Computed values

| formula | symmetry | method | conventional cell volume [Å³] | number of formula units Z |
|---|---|---|---|---|
| HoSmCr8Si2 | No. 191 | PBE | 180.4 | 1 |
| InSe2O5F | No. 20 | r²SCAN | 1063 | 8 |